First-principles data

Formula; Space group; System; Theory; Result
AlNd2O3N; I4mm; -; r²SCAN; "strongest infrared line 191 cm-1; strongest infrared line's intensity 2365 km/mol; total infrared intensity 7693 km/mol; highest polar longitudinal frequency 751 cm-1"
ScVP; P4/nmm; -; r²SCAN; bulk modulus 148 GPa
WMo2O6; P42/mnm; -; r2SCAN+U and PBEsol+U; "strongest infrared line 602 cm-1; strongest infrared line's intensity 3648 km/mol; total infrared intensity 11681 km/mol; highest polar longitudinal frequency 753 cm-1"
ordered SrTe0.5S0.5; R-3m; hole carriers; HSE06 with spin–orbit coupling; highest power factor over relaxation time (with a coefficient of at least 100 microvolt per K, 900 K) 16 ×10¹⁰ W/(m K² s)